DFT results

antifluorite rubidium(I) oxide by MACE-MPA-0 (machine-learned potential) => volume of the unit cell 318.0 Å³, number of formula units Z 4
NbMoFeB2 (Cmmm) by r²SCAN => volume of the unit cell 218.2 Å³, number of atoms in the cell 20, volume per atom 10.91 Å³